Computed values

| compound | space group | functional | N_3d(EF) of Ni in states/(eV·Ni atom) | N_4d(EF) of Pd in states/(eV·Pd atom) | N_5d(EF) of Pt in states/(eV·Pt atom) |
|---|---|---|---|---|---|
| Ni5PdPt6 | Immm, orthorhombic | r²SCAN | 1.26 | 0.82 | 0.57 |